DFT results

## hexagonal Ni₃GaTe₂ (P6₃/mmc)
r²SCAN+rVV10, harmonic, at constant volume results
lattice specific heat at 298 K in the harmonic approximation (r2SCAN): 141.0 J/(mol K)

## ZnSnO2F2 (Pmma), element: Sn
r²SCAN, harmonic, at constant volume results
lattice specific heat at 298 K in the harmonic approximation (r2SCAN): 120.0 J/(mol K)

## tetragonal CuBe₂GaTe₄ (I4̄2m)
r²SCAN+rVV10, harmonic, at constant volume results
lattice specific heat at 298 K in the harmonic approximation (r2SCAN): 179.2 J/(mol K)

## triclinic TlCu₃In₆SiTe₁₃ (P1)
r²SCAN+rVV10, harmonic, at constant volume results
lattice specific heat at 298 K in the harmonic approximation (r2SCAN): 578 J/(mol K)

## tetragonal Ti₅Re₄Al (P4/mmm)
r²SCAN, harmonic, at constant volume results
lattice specific heat at 298 K in the harmonic approximation (r2SCAN): 227 J/(mol K)

## rhombohedral MgZr(BO₃)₂ (R3̄)
r²SCAN, harmonic, at constant volume results
lattice specific heat at 298 K in the harmonic approximation (r2SCAN): 155 J/(mol K)

## K2AsH (Cmcm)
r²SCAN, harmonic, at constant volume results
lattice specific heat at 298 K in the harmonic approximation (r2SCAN): 86.0 J/(mol K)

## rhombohedral InS₉ (R3̄)
r²SCAN, harmonic, at constant volume results
lattice specific heat at 298 K in the harmonic approximation (r2SCAN): 222 J/(mol K)

## monoclinic HfTa₂Te₆ (C2/m)
r²SCAN+rVV10, harmonic, at constant volume results
lattice specific heat at 298 K in the harmonic approximation (r2SCAN): 217.8 J/(mol K)

## monoclinic Ag₄HgGe₂S₇ (Cc)
r²SCAN+rVV10, harmonic, at constant volume results
lattice specific heat at 298 K in the harmonic approximation (r2SCAN): 321 J/(mol K)

## tetragonal CuGa₃As₂Te₂ (P4̄m2)
r²SCAN, harmonic, at constant volume results
lattice specific heat at 298 K in the harmonic approximation (r2SCAN): 188.8 J/(mol K)

## tetragonal Pt₂Sn (I4/mmm)
r²SCAN, harmonic, at constant volume results
lattice specific heat at 298 K in the harmonic approximation (r2SCAN): 72.3 J/(mol K)

## CaAl2O4 (P21/m)
r²SCAN, harmonic, at constant volume results
lattice specific heat at 298 K in the harmonic approximation (r2SCAN): 119.7 J/(mol K)
experimental value: CaAl2O4 (P21/c): heat capacity = 118 J/(mol K) (powder, 298 K, adiabatic calorimetry)

## orthorhombic BaPd₂In (Pmmn)
r²SCAN, harmonic, at constant volume results
lattice specific heat at 298 K in the harmonic approximation (r2SCAN): 97.2 J/(mol K)

## ScAgIn2 (P4/mmm)
r²SCAN, harmonic, at constant volume results
lattice specific heat at 298 K in the harmonic approximation (r2SCAN): 96.8 J/(mol K)

## monoclinic Pd₄AuB (C2/m)
r²SCAN, harmonic, at constant volume results
lattice specific heat at 298 K in the harmonic approximation (r2SCAN): 135.6 J/(mol K)